Calculated properties

At the rVV10 level, C6H4BrNO (P2_1) (remark: doubtful: it relaxed to a cell whose proportions differ from the given one's by over 8%) shows a conduction-band effective mass of 2.81 m₀. According to mBEEF, HfS5SeZr2 (P3m1) has a conduction-band effective mass of 0.71 m₀.